Computed values

formula  space group  system  theory  remark  result
Au$_2$Pd  C2/m  -2.4% uniaxial strain along [010]  DFT-PBEsol  -  N(E) within ~0.2 eV of E$_F$ 0.371 states/eV per atom; uniaxial stress (tension positive) -1.425 GPa
AuCu  Pmma  -  DFT (r2SCAN)  -  N(E) within ~0.2 eV of E$_F$ 0.267 states/eV per atom; average band velocity magnitude at E$_F$ 10.86 10⁵ m/s
VNb$_2$Si$_2$  P4/mbm  -  DFT (r2SCAN)  -  N(E) within ~0.2 eV of E$_F$ 0.673 states/eV per atom
Ti$_2$MgC  R3m  -  DFT-PBEsol  -  N(E) within ~0.2 eV of E$_F$ 0.698 states/eV per atom; average band velocity magnitude at E$_F$ 2.648 10⁵ m/s; Hill-averaged shear modulus G$_H$ 34.92 GPa; E$_{Hill}$ 93.97 GPa; elastic stiffness coefficient c$_{11}$ 229.1 GPa; elastic stiffness coefficient c$_{12}$ 77.93 GPa
Sb3Al2P4As  R3m  -  AM05  -  N(E) within ~0.2 eV of E$_F$ 0.088 states/eV per atom
NbTaGe  I4mm  on the lattice of TaNbSn  DFT-PBEsol  -  N(E) within ~0.2 eV of E$_F$ 0.536 states/eV per atom; average band velocity magnitude at E$_F$ 4.540 10⁵ m/s; orientationally averaged unscreened plasma frequency 4.203 eV; bare in-plane plasma frequency ω$_p$,ab 3.808 eV; intraband plasma frequency ω$_p$ (E ∥ c) 4.899 eV; (ρλ)_avg over directions 14.76 10⁻¹⁶ Ω m²
Sn$_2$TiSc$_3$N$_2$  P3m1  -0.8% biaxial strain in the (0001) plane  DFT-PBEsol  -  N(E) within ~0.2 eV of E$_F$ 0.377 states/eV per atom; strain-induced change in total energy 1.851 meV per atom; average of the two in-plane principal stresses (tension taken as positive) -2.381 GPa
MgZr3Au2NiAl2  Amm2  on the lattice of MgZr3Ir2NiAl2  hybrid DFT (HSE06)  doubtful: it relaxed to a cell whose proportions differ from the given one's by over 8%  N(E) within ~0.2 eV of E$_F$ 0.491 states/eV per atom
orthorhombic tricopper germanide  -  +2.4% uniaxial strain along [010]  DFT (r2SCAN)  -  N(E) within ~0.2 eV of E$_F$ 0.260 states/eV per atom; strain-induced change in total energy 2.189 meV per atom; uniaxial stress (tension positive) 2.557 GPa
VW$_2$Si$_6$  Fmmm  -  rMS-RPBEl  -  N(E) within ~0.2 eV of E$_F$ 0.307 states/eV per atom
MgTi  P4/nmm  -  WC  doubtful  N(E) within ~0.2 eV of E$_F$ 0.588 states/eV per atom; average band velocity magnitude at E$_F$ 2.850 10⁵ m/s
YMnFeGe2  I-4m2  -  hybrid DFT (HSE06)  -  N(E) within ~0.2 eV of E$_F$ 0.393 states/eV per atom; near-E$_F$ spin polarization -23.53 %; highest spin moment of any atom 3.567 μ_B
MnCoNbSi₂  I-4m2  on the lattice of MnCoZrSi2  DFT-PBEsol  -  N(E) within ~0.2 eV of E$_F$ 1.003 states/eV per atom; near-E$_F$ spin polarization -47.11 %; highest spin moment of any atom 1.403 μ_B; magnetocrystalline anisotropy energy (MAE, easy axis positive) -0.018 meV per atom; uniaxial magnetocrystalline anisotropy constant K$_u$ (positive for easy axis) -0.215 MJ/m³; m$_L$ (most magnetic element) 0.021 μ_B
NiPt$_2$Fe$_3$Mn$_2$  Pmm2  at 6 GPa  DFT-PBEsol  not the ground state; doubtful: it relaxed to a cell whose proportions differ from the given one's by over 8%  N(E) within ~0.2 eV of E$_F$ 1.030 states/eV per atom; near-E$_F$ spin polarization 15.68 %; highest spin moment of any atom 2.127 μ_B
Sn$_4$CuLiScHf  Pmm2  -  DFT-PBEsol  -  N(E) within ~0.2 eV of E$_F$ 0.509 states/eV per atom
Cr3Si-type SnMo$_3$  -  -  WC  -  N(E) within ~0.2 eV of E$_F$ 0.568 states/eV per atom
CaMg6La  P-6m2  -  PBEsol+U  -  N(E) within ~0.2 eV of E$_F$ 0.878 states/eV per atom; Hill-averaged shear modulus G$_H$ 7.11 GPa; E$_{Hill}$ 19.93 GPa; elastic stiffness coefficient c$_{11}$ 41.24 GPa; elastic stiffness coefficient c$_{12}$ 37.93 GPa; elastic stiffness coefficient c$_{13}$ 17.80 GPa
Au2CuIn  P4/mmm  -  DFT-PBEsol  -  N(E) within ~0.2 eV of E$_F$ 0.296 states/eV per atom; average band velocity magnitude at E$_F$ 11.24 10⁵ m/s; relative energy E$_{rel}$ (reference: Pmmn structure) 30.74 meV per atom
SnTaVS6  Cm  sheet, 1 layer  MS-B86bl  doubtful: the average over energy may be far from the value at the Fermi level itself, and can even change the other way  N(E) within ~0.2 eV of E$_F$ 0.127 states/eV per atom
AlRh  C2/m  -  SG4  -  N(E) within ~0.2 eV of E$_F$ 0.529 states/eV per atom
SnIn  P4/mmm  at 2 GPa  hybrid DFT (HSE06)  -  N(E) within ~0.2 eV of E$_F$ 0.430 states/eV per atom; average band velocity magnitude at E$_F$ 12.38 10⁵ m/s
AuAgPt$_6$  P4/mmm  +3% biaxial strain in the (001) plane  WC  -  N(E) within ~0.2 eV of E$_F$ 0.953 states/eV per atom
ScHfSi  Ima2  -  DFT (r2SCAN)  -  N(E) within ~0.2 eV of E$_F$ 1.014 states/eV per atom
AuNbZr$_2$  P4/mmm  -  DFT (LDA)  -  N(E) within ~0.2 eV of E$_F$ 1.039 states/eV per atom